Computed values

When L-Mg₂NF is calculated with PBEsol (remark: doubtful), the κL,c(300 K) is 11.51 W m⁻¹ K⁻¹.